When Zn4BeO5 (#4) is calculated with r2SCAN meta-GGA, the volume of the unit cell (20 atoms) is 211.8 Å³. We ran r2SCAN meta-GGA on AuF2 (gold(II) fluoride) (#71) and found that its unit cell volume is 97.68 Å³, its number of atoms in the cell is 6 and its volume per atom is 16.28 Å³. When Cs2Rb2NCl (#6) is calculated with DFT-LDA, the cell volume (Z = 2) is 396.4 Å³. When Hf2CSe (P63/mmc) is calculated with SevenNet-0 (machine-learned potential), the unit cell volume (Z = 2) is 127.8 Å³. We ran PBE+D3(BJ) on TiReSSe3 (#156) and found that its volume of the unit cell is 118.0 Å³ and its number of formula units Z is 1. We ran PET-OMat-S (machine-learned potential) on TaNbCN (#51) and found that its conventional cell volume (8 atoms) is 88.28 Å³. We ran DFT (PBE) on Cd4SSeTe2 (P2/m) and found that its cell volume V is 203.2 Å³ and its number of formula units Z is 1. We ran revPBE on chalcopyrite zinc germanium diarsenide and found that its conventional cell volume is 384.3 Å³ and its number of formula units Z is 4. We ran DFT (PBEsol) on Zr5N2 (#15) and found that its volume of the unit cell is 470.7 Å³ and its number of atoms in the cell is 28. We ran r2SCAN+D3(BJ) on FeO4 (#121) and found that its conventional cell volume is 130.1 Å³, its number of atoms in the cell is 10 and its volume per atom is 13.01 Å³. We ran AM05 on Hf2CrZn (#123) and found that its unit cell volume (4 atoms) is 66.68 Å³. When K2Mn(SO4)2·2H2O (#2) is calculated with r2SCAN meta-GGA, the cell volume V is 449.2 Å³ and the number of atoms in the cell is 38.